{"compound": "trigonal VNbTa4N6", "space_group": "P3", "method": "PBEsol", "conventional cell volume [Å³]": 130.4, "number of formula units Z": 1, "volume per atom [Å³]": 10.87}